Sn3Te2S (No. 71) | HSE06 | calculated E_gap with SO coupling: 0.12 eV
Li2Cu2HgZnSn2S8 (No. 81) | HSE06 | calculated E_gap with SO coupling: 1.83 eV
In3Te (No. 74) | r2SCAN+rVV10 | calculated E_gap with SO coupling: 0.00 eV
Rb4CuSb2Cl12 (C2/m) | r2SCAN+U+rVV10 | calculated E_gap with SO coupling: 0.00 eV [measured: Rb4CuSb2Cl12 (phase not stated): band gap 0.9 eV]
K4U3TiS8 (No. 166) | r2SCAN+rVV10 | calculated E_gap with SO coupling: 0.00 eV
MgHfGa2 (No. 123) | r²SCAN | calculated E_gap with SO coupling: 0.00 eV
BaMgBiSb (I4/mmm) | r2SCAN+rVV10 | calculated E_gap with SO coupling: 0.00 eV
La6BiAs2Te3 (C2/m) | r2SCAN+rVV10 | calculated E_gap with SO coupling: 0.00 eV
BaAu2Zn2 (No. 139) | r²SCAN | calculated E_gap with SO coupling: 0.00 eV
CuAl0.65In0.35Te2 (No. 122), disordered solid solution | HSE06 | calculated E_gap with SO coupling: 1.57 eV | calculated band gap bowing parameter: 0.46 eV
SrPt2GaSi (No. 129) | r²SCAN | calculated E_gap with SO coupling: 0.00 eV
InBi4 (C2/m) | r2SCAN+rVV10 | calculated E_gap with SO coupling: 0.00 eV